{"formula": "HfZr2Ni2Pt2As4", "sg": "Pm", "xc": "DFT-HSE06", "computed E_gap with SO coupling [eV]": 0.00}
{"formula": "Hf6RuIr5", "sg": "P2/m", "xc": "DFT-r2SCAN", "computed E_gap with SO coupling [eV]": 0.00}